Calculated properties

compound, space group, functional, result
Au2Al, P63/mmc, DFT (r2SCAN), unit-cell volume 99.33 Å³; number of formula units Z 2
SrCaPbSnO6, Cm, DFT (PBE), volume of the conventional unit cell 284.5 Å³; number of atoms in the cell 20
LiCoN, Pmn21, MACE-MPA-0 (machine-learned potential), cell volume V (Z = 2) 58.88 Å³
W2MoS6O3, Cmmm, DFT (PBE), conventional cell volume (24 atoms) 552.8 Å³; volume per atom 23.03 Å³
HgPb4, R-3m, r2SCAN+rVV10, "unit-cell volume (hexagonal axes, 15 atoms) 437.7 Å³"
Ag2TeI6, C2, DFT (r2SCAN), unit cell volume (Z = 2) 714.6 Å³
Ni, Fm-3m, DFT (r2SCAN), cell volume V (4 atoms) 42.20 Å³; volume per atom 10.55 Å³
K3SbS4, I-43m, SCAN, unit cell volume 459.3 Å³; number of formula units Z 2
Ba2Mg3Ge, R-3m, PET-MAD-S 1.6 (machine-learned potential), unit-cell volume (hexagonal axes) 543.2 Å³; number of atoms in the cell 18; volume per atom 30.18 Å³
Ba2Cd4Si3GeO14, Pm, MACE-MPA-0 (machine-learned potential), volume of the conventional unit cell 403.5 Å³; number of formula units Z 1
In3PAs2, P63mc, DFT (PBEsol), unit cell volume 327.0 Å³; number of formula units Z 2; volume per atom 27.25 Å³
MgZn2O3, P3m1, DFT (PBEsol), conventional cell volume 142.4 Å³; number of formula units Z 2